First-principles data

formula  symmetry  method  result
FePdCu  C2/m  r²SCAN  mean Bader basin volume (Fe) 11.2 Å³; mean Bader basin volume (Pd) 15.9 Å³; mean Bader basin volume (Cu) 11.8 Å³
Ni12Pt2Ge7  P-6  r²SCAN  mean Bader basin volume (Ni) 11.1 Å³; mean Bader basin volume (Pt) 17.7 Å³; mean Bader basin volume (Ge) 12.6 Å³
Ba3Ti2NbO9  P-3m1  r²SCAN+U  mean Bader basin volume (Ba) 20.6 Å³; mean Bader basin volume (Ti) 7.3 Å³; mean Bader basin volume (Nb) 9.1 Å³; mean Bader basin volume (O) 12.4 Å³
MgCu5In7  Imm2  r²SCAN  mean Bader basin volume (Mg) 7.6 Å³; mean Bader basin volume (Cu) 15.4 Å³; mean Bader basin volume (In) 22.7 Å³
CaRuRhC2  I-4m2  r²SCAN  mean Bader basin volume (Ca) 13.7 Å³; mean Bader basin volume (Ru) 15.2 Å³; mean Bader basin volume (Rh) 15.3 Å³; mean Bader basin volume (C) 13.0 Å³
dimorphite (As4S3)  -  r²SCAN+rVV10  mean Bader basin volume (As) 24.8 Å³; mean Bader basin volume (S) 28.7 Å³
Ta4Nb4W  I4/mmm  r²SCAN  mean Bader basin volume (Ta) 17.8 Å³; mean Bader basin volume (Nb) 17.2 Å³; mean Bader basin volume (W) 20.0 Å³
LaZrSn  P4/nmm  r²SCAN  mean Bader basin volume (La) 27.2 Å³; mean Bader basin volume (Zr) 22.0 Å³; mean Bader basin volume (Sn) 39.0 Å³
Ca2PtIn3  P63/mmc  r²SCAN  mean Bader basin volume (Ca) 15.1 Å³; mean Bader basin volume (Pt) 30.4 Å³; mean Bader basin volume (In) 26.7 Å³
C10H8N6  P21  r²SCAN+rVV10  mean Bader basin volume (C) 9.7 Å³; mean Bader basin volume (H) 5.4 Å³; mean Bader basin volume (N) 13.4 Å³
Na4PaU3N8  R-3m  r²SCAN  mean Bader basin volume (Na) 9.1 Å³; mean Bader basin volume (Pa) 17.4 Å³; mean Bader basin volume (U) 17.1 Å³; mean Bader basin volume (N) 17.2 Å³
Rb2I2Br5  P1  r²SCAN+rVV10  mean Bader basin volume (Rb) 29.6 Å³; mean Bader basin volume (I) 40.7 Å³; mean Bader basin volume (Br) 39.0 Å³
Mg2Au3Zn5  Cmc21  r²SCAN  mean Bader basin volume (Mg) 6.1 Å³; mean Bader basin volume (Au) 27.0 Å³; mean Bader basin volume (Zn) 15.0 Å³
In2Te3  P-3m1  r²SCAN+rVV10  mean Bader basin volume (In) 20.3 Å³; mean Bader basin volume (Te) 38.9 Å³
Sc8P4S3  C2/m  r²SCAN  mean Bader basin volume (Sc) 12.7 Å³; mean Bader basin volume (P) 27.4 Å³; mean Bader basin volume (S) 25.5 Å³
Ho3ReO7  C2221  r²SCAN  mean Bader basin volume (Ho) 13.0 Å³; mean Bader basin volume (Re) 10.7 Å³; mean Bader basin volume (O) 13.2 Å³
YPdPb  P-62m  r²SCAN  mean Bader basin volume (Y) 16.2 Å³; mean Bader basin volume (Pd) 24.4 Å³; mean Bader basin volume (Pb) 27.3 Å³
PuRhBi  Pnma  r²SCAN  mean Bader basin volume (Pu) 22.1 Å³; mean Bader basin volume (Rh) 22.1 Å³; mean Bader basin volume (Bi) 25.5 Å³
CoPd5Se  P4/mmm  r²SCAN  mean Bader basin volume (Co) 11.3 Å³; mean Bader basin volume (Pd) 16.3 Å³; mean Bader basin volume (Se) 16.6 Å³
Zr5P2Se4  R-3m  r²SCAN+rVV10  mean Bader basin volume (Zr) 14.1 Å³; mean Bader basin volume (P) 23.0 Å³; mean Bader basin volume (Se) 28.1 Å³
Y2BrCl2  C2/m  r²SCAN+rVV10  mean Bader basin volume (Y) 19.9 Å³; mean Bader basin volume (Br) 34.7 Å³; mean Bader basin volume (Cl) 27.0 Å³
C2H7N7O  P21/c  r²SCAN+rVV10  mean Bader basin volume (C) 4.2 Å³; mean Bader basin volume (H) 2.6 Å³; mean Bader basin volume (O) 15.2 Å³; mean Bader basin volume (N) 14.1 Å³
BaCoF5  P212121  r²SCAN+U  mean Bader basin volume (Ba) 23.0 Å³; mean Bader basin volume (Co) 7.1 Å³; mean Bader basin volume (F) 13.6 Å³
CuInTeO6  P42nm  r²SCAN  mean Bader basin volume (Cu) 7.9 Å³; mean Bader basin volume (In) 11.1 Å³; mean Bader basin volume (Te) 8.7 Å³; mean Bader basin volume (O) 12.4 Å³
VCr3  Immm  r²SCAN  mean Bader basin volume (V) 11.7 Å³; mean Bader basin volume (Cr) 13.3 Å³
LaAu9Sn2  R-3m  r²SCAN  mean Bader basin volume (La) 22.2 Å³; mean Bader basin volume (Au) 20.2 Å³; mean Bader basin volume (Sn) 23.1 Å³
ScB9N  R-3m  r²SCAN  mean Bader basin volume (Sc) 10.3 Å³; mean Bader basin volume (B) 7.2 Å³; mean Bader basin volume (N) 12.2 Å³
Pt3CuBe2  P4/mmm  r²SCAN  mean Bader basin volume (Pt) 19.3 Å³; mean Bader basin volume (Cu) 10.4 Å³; mean Bader basin volume (Be) 1.9 Å³
DyHg3  P63/mmc  r²SCAN  mean Bader basin volume (Dy) 17.2 Å³; mean Bader basin volume (Hg) 25.2 Å³
K5PaTe5  C2/m  r²SCAN+rVV10  mean Bader basin volume (K) 23.1 Å³; mean Bader basin volume (Pa) 23.3 Å³; mean Bader basin volume (Te) 56.9 Å³
ordered Sr0.75Ca0.25Zn  P4/mmm  r²SCAN  mean Bader basin volume (Sr) 22.0 Å³; mean Bader basin volume (Ca) 15.8 Å³; mean Bader basin volume (Zn) 35.7 Å³
Tl3ZrBr6  P21/c  r²SCAN+rVV10  mean Bader basin volume (Tl) 31.5 Å³; mean Bader basin volume (Zr) 15.0 Å³; mean Bader basin volume (Br) 37.1 Å³